r2SCAN shifted to the HSE06 gap gives rhombohedral promethium silver plutonium oxide (PmAg2PuO6) (#148) (remark: 4f levels left out) a computed E_onset − Eg of 0.02 eV, a direct absorption onset at α = 10 μm⁻¹ of 2.48 eV, a linear absorption coefficient (direct transitions, 589 nm) of 0.00 per μm and an ideal solar conversion efficiency of a 0.5 micron thick PV cell without phonon-assisted absorption of 14.5 %.

r2SCAN shifted to the HSE06 gap gives Na5HgF8 (I-4) a computed E_onset − Eg of 0.05 eV, a direct absorption onset at α = 10 μm⁻¹ of 1.85 eV, a linear absorption coefficient (direct transitions, 589 nm) of 23 per μm and an ideal solar conversion efficiency of a 0.5 micron thick PV cell without phonon-assisted absorption of 25.3 %.

r2SCAN shifted to the HSE06 gap gives orthorhombic cesium ruthenate(VI) (#62) a computed E_onset − Eg of 0.02 eV, a direct absorption onset at α = 10 μm⁻¹ of 3.54 eV, a linear absorption coefficient (direct transitions, 589 nm) of 0.00 per μm and an ideal solar conversion efficiency of a 0.5 micron thick PV cell without phonon-assisted absorption of 4.7 %.

r2SCAN+rVV10 shifted to the HSE06 gap predicts that monoclinic barium manganese selenide (BaMnSe3) (#15) has a computed E_onset − Eg of 0.05 eV, a direct absorption onset at α = 10 μm⁻¹ of 0.98 eV, a linear absorption coefficient (direct transitions, 589 nm) of 48 per μm and an ideal solar conversion efficiency of a 0.5 micron thick PV cell without phonon-assisted absorption of 1.0 %.

r2SCAN+rVV10 shifted to the HSE06 gap predicts that rhombohedral MgCdPo2 (#160) has a computed E_onset − Eg of 0.07 eV, a direct absorption onset at α = 10 μm⁻¹ of 2.25 eV, a linear absorption coefficient (direct transitions, 589 nm) of 8.2 per μm and an ideal solar conversion efficiency of a 0.5 micron thick PV cell without phonon-assisted absorption of 27.0 %.

r2SCAN+rVV10 shifted to the HSE06 gap gives tetragonal rubidium ytterbium bismuth phosphide (Rb2Yb2BiP) (#99) a computed E_onset − Eg of 0.10 eV, a direct absorption onset at α = 10 μm⁻¹ of 1.69 eV, a linear absorption coefficient (direct transitions, 589 nm) of 28 per μm and an ideal solar conversion efficiency of a 0.5 micron thick PV cell without phonon-assisted absorption of 30.6 %.

r2SCAN shifted to the HSE06 gap predicts that tetragonal Tl2Ra2Cu2HgO8 (#107) has a computed E_onset − Eg of 0.46 eV, a direct absorption onset at α = 10 μm⁻¹ of 2.80 eV, a linear absorption coefficient (direct transitions, 589 nm) of 3.2 per μm and an ideal solar conversion efficiency of a 0.5 micron thick PV cell without phonon-assisted absorption of 17.3 %.

r2SCAN shifted to the HSE06 gap predicts that Bi4MgO9 (P2/c) has a computed E_onset − Eg of 0.19 eV, a direct absorption onset at α = 10 μm⁻¹ of 2.91 eV, a linear absorption coefficient (direct transitions, 589 nm) of 0.00 per μm and an ideal solar conversion efficiency of a 0.5 micron thick PV cell without phonon-assisted absorption of 9.7 %.

r2SCAN+U+rVV10 shifted to the HSE06 gap predicts that KCr2Cl6 (P-31m) has a computed E_onset − Eg of 0.03 eV, a direct absorption onset at α = 10 μm⁻¹ of 0.62 eV and a linear absorption coefficient (direct transitions, 589 nm) of 0.00 per μm.

r2SCAN+rVV10 shifted to the HSE06 gap gives orthorhombic barium yttrium telluride (BaY2Te4) (#62) a computed E_onset − Eg of 0.75 eV, a direct absorption onset at α = 10 μm⁻¹ of 2.74 eV, a linear absorption coefficient (direct transitions, 589 nm) of 0.84 per μm and an ideal solar conversion efficiency of a 0.5 micron thick PV cell without phonon-assisted absorption of 14.0 %.

r2SCAN+rVV10 shifted to the HSE06 gap gives KSnAsS5 (Pbam) a computed E_onset − Eg of 0.06 eV, a direct absorption onset at α = 10 μm⁻¹ of 2.97 eV, a linear absorption coefficient (direct transitions, 589 nm) of 0.00 per μm and an ideal solar conversion efficiency of a 0.5 micron thick PV cell without phonon-assisted absorption of 9.0 %.

r2SCAN shifted to the HSE06 gap gives monoclinic Ca6AsP2N (#14) a computed E_onset − Eg of 0.19 eV, a direct absorption onset at α = 10 μm⁻¹ of 2.41 eV, a linear absorption coefficient (direct transitions, 589 nm) of 1.3 per μm and an ideal solar conversion efficiency of a 0.5 micron thick PV cell without phonon-assisted absorption of 20.6 %.

r2SCAN+rVV10 shifted to the HSE06 gap predicts that orthorhombic barium bismuth sulfide (BaBiS3) (#19) has a computed E_onset − Eg of 0.67 eV, a direct absorption onset at α = 10 μm⁻¹ of 2.29 eV, a linear absorption coefficient (direct transitions, 589 nm) of 0.81 per μm and an ideal solar conversion efficiency of a 0.5 micron thick PV cell without phonon-assisted absorption of 14.2 %.

r2SCAN shifted to the HSE06 gap predicts that rhombohedral promethium rhenium oxide (Pm6ReO12) (#148) (remark: 4f levels left out) has a computed E_onset − Eg of 0.09 eV, a direct absorption onset at α = 10 μm⁻¹ of 3.93 eV, a linear absorption coefficient (direct transitions, 589 nm) of 0.00 per μm and an ideal solar conversion efficiency of a 0.5 micron thick PV cell without phonon-assisted absorption of 7.5 %.

r2SCAN+rVV10 shifted to the HSE06 gap predicts that monoclinic sodium lanthanum plutonium selenide (Na3LaPu2Se6) (#12) has a computed E_onset − Eg of 0.61 eV, a direct absorption onset at α = 10 μm⁻¹ of 3.55 eV, a linear absorption coefficient (direct transitions, 589 nm) of 0.00 per μm and an ideal solar conversion efficiency of a 0.5 micron thick PV cell without phonon-assisted absorption of 9.8 %.

r2SCAN+rVV10 shifted to the HSE06 gap gives monoclinic rubidium bismuth uranium sulfide (Rb2Bi2US6) (#12) a computed E_onset − Eg of 0.52 eV, a direct absorption onset at α = 10 μm⁻¹ of 4.51 eV, a linear absorption coefficient (direct transitions, 589 nm) of 0.00 per μm and an ideal solar conversion efficiency of a 0.5 micron thick PV cell without phonon-assisted absorption of 2.7 %.

r2SCAN+rVV10 shifted to the HSE06 gap gives orthorhombic Rb3InBi2 intermetallic (#72) a computed E_onset − Eg of 0.17 eV, a direct absorption onset at α = 10 μm⁻¹ of 1.46 eV, a linear absorption coefficient (direct transitions, 589 nm) of 19 per μm and an ideal solar conversion efficiency of a 0.5 micron thick PV cell without phonon-assisted absorption of 18.0 %.

r2SCAN+rVV10 shifted to the HSE06 gap gives Ti4OTe9I4 (C2/c) a computed E_onset − Eg of 0.16 eV, a direct absorption onset at α = 10 μm⁻¹ of 1.76 eV, a linear absorption coefficient (direct transitions, 589 nm) of 19 per μm and an ideal solar conversion efficiency of a 0.5 micron thick PV cell without phonon-assisted absorption of 28.2 %.

r2SCAN+rVV10 shifted to the HSE06 gap gives rhombohedral rubidium gold antimonide (Rb3Au3Sb2) (#166) a computed E_onset − Eg of 0.31 eV, a direct absorption onset at α = 10 μm⁻¹ of 2.24 eV, a linear absorption coefficient (direct transitions, 589 nm) of 5.0 per μm and an ideal solar conversion efficiency of a 0.5 micron thick PV cell without phonon-assisted absorption of 21.7 %.

r2SCAN shifted to the HSE06 gap predicts that tetragonal ThCmO4 (#141) has a computed E_onset − Eg of 0.18 eV, a direct absorption onset at α = 10 μm⁻¹ of 2.93 eV, a linear absorption coefficient (direct transitions, 589 nm) of 7.4 per μm and an ideal solar conversion efficiency of a 0.5 micron thick PV cell without phonon-assisted absorption of 27.5 %.

r2SCAN shifted to the HSE06 gap predicts that Ca3Sm2PuN6 (C2/m) (remark: 4f levels left out) has a computed E_onset − Eg of 0.27 eV, a direct absorption onset at α = 10 μm⁻¹ of 1.72 eV, a linear absorption coefficient (direct transitions, 589 nm) of 7.8 per μm and an ideal solar conversion efficiency of a 0.5 micron thick PV cell without phonon-assisted absorption of 23.7 %.

r2SCAN+rVV10 shifted to the HSE06 gap predicts that Rb5AgAs2 (P63/mmc) has a computed E_onset − Eg of 0.81 eV, a direct absorption onset at α = 10 μm⁻¹ of 2.01 eV, a linear absorption coefficient (direct transitions, 589 nm) of 13 per μm and an ideal solar conversion efficiency of a 0.5 micron thick PV cell without phonon-assisted absorption of 13.1 %.

r2SCAN+rVV10 shifted to the HSE06 gap predicts that monoclinic Tl3O(OH) (#12) has a computed E_onset − Eg of 0.28 eV, a direct absorption onset at α = 10 μm⁻¹ of 2.12 eV, a linear absorption coefficient (direct transitions, 589 nm) of 9.9 per μm and an ideal solar conversion efficiency of a 0.5 micron thick PV cell without phonon-assisted absorption of 24.4 %.

r2SCAN+rVV10 shifted to the HSE06 gap predicts that rhombohedral cesium cerium promethium sulfide (Cs3CePm3S8) (#166) (remark: 4f levels left out) has a computed E_onset − Eg of 0.17 eV, a direct absorption onset at α = 10 μm⁻¹ of 3.02 eV, a linear absorption coefficient (direct transitions, 589 nm) of 0.00 per μm and an ideal solar conversion efficiency of a 0.5 micron thick PV cell without phonon-assisted absorption of 9.5 %.

r2SCAN shifted to the HSE06 gap with spin–orbit coupling gives monoclinic Bi3Se4Br (#12) a computed E_onset − Eg of 0.18 eV, a direct absorption onset at α = 10 μm⁻¹ of 1.76 eV, a linear absorption coefficient (direct transitions, 589 nm) of 26 per μm and an ideal solar conversion efficiency of a 0.5 micron thick PV cell without phonon-assisted absorption of 27.6 %.

r2SCAN+U shifted to the HSE06 gap gives trirutile Ta2VO6 a computed E_onset − Eg of 0.19 eV, a direct absorption onset at α = 10 μm⁻¹ of 2.07 eV, a linear absorption coefficient (direct transitions, 589 nm) of 10 per μm and an ideal solar conversion efficiency of a 0.5 micron thick PV cell without phonon-assisted absorption of 25.9 %.

r2SCAN+rVV10 shifted to the HSE06 gap predicts that Rb2Sm2PaTe6 (C2/m) (remark: 4f levels left out) has a computed E_onset − Eg of 0.24 eV, a direct absorption onset at α = 10 μm⁻¹ of 3.67 eV, a linear absorption coefficient (direct transitions, 589 nm) of 0.00 per μm and an ideal solar conversion efficiency of a 0.5 micron thick PV cell without phonon-assisted absorption of 10.7 %.

r2SCAN shifted to the HSE06 gap predicts that trigonal PbRhIO6 (#149) has a computed E_onset − Eg of 0.53 eV, a direct absorption onset at α = 10 μm⁻¹ of 3.17 eV, a linear absorption coefficient (direct transitions, 589 nm) of 0.00 per μm and an ideal solar conversion efficiency of a 0.5 micron thick PV cell without phonon-assisted absorption of 3.7 %.

r2SCAN+rVV10 shifted to the HSE06 gap gives CsKSn2Sb2 (P3m1) a computed E_onset − Eg of 0.34 eV, a direct absorption onset at α = 10 μm⁻¹ of 1.89 eV, a linear absorption coefficient (direct transitions, 589 nm) of 21 per μm and an ideal solar conversion efficiency of a 0.5 micron thick PV cell without phonon-assisted absorption of 17.4 %.

r2SCAN shifted to the HSE06 gap gives Ho3ReO7 (C2221) (remark: 4f levels left out) a computed E_onset − Eg of 0.19 eV, a direct absorption onset at α = 10 μm⁻¹ of 3.17 eV, a linear absorption coefficient (direct transitions, 589 nm) of 1.7 per μm and an ideal solar conversion efficiency of a 0.5 micron thick PV cell without phonon-assisted absorption of 16.0 %.

r2SCAN+U shifted to the HSE06 gap gives tetragonal radium titanium tantalum oxide (Ra2TiTaO6) (#139) a computed E_onset − Eg of 1.69 eV, a direct absorption onset at α = 10 μm⁻¹ of 3.51 eV, a linear absorption coefficient (direct transitions, 589 nm) of 0.062 per μm and an ideal solar conversion efficiency of a 0.5 micron thick PV cell without phonon-assisted absorption of 2.1 %.

r2SCAN shifted to the HSE06 gap gives monoclinic barium lanthanum copper sulfide (Ba2LaCu5S6) (#12) a computed E_onset − Eg of 0.56 eV, a direct absorption onset at α = 10 μm⁻¹ of 3.04 eV, a linear absorption coefficient (direct transitions, 589 nm) of 0.31 per μm and an ideal solar conversion efficiency of a 0.5 micron thick PV cell without phonon-assisted absorption of 13.3 %.